Calculated properties

When C<sub>11</sub>H<sub>12</sub>Cl<sub>2</sub>N<sub>2</sub>S<sub>2</sub> [Fdd2] is calculated with r2SCAN+rVV10, the electron effective mass m<sub>n</sub>* (density of states) is 9.7 mₑ, the effective density of states in the conduction band at 300 K is 7.6e+20 cm⁻³, the splitting between the lowest and second-lowest conduction bands is 0.00 eV, the hole effective mass m<sub>h</sub>* is 7.3 mₑ, the DOS effective mass m*<sub>DOS</sub> (holes) is 7.7 mₑ and the effective DOS N<sub>v</sub> (T = 300 K) is 5.3e+20 cm⁻³.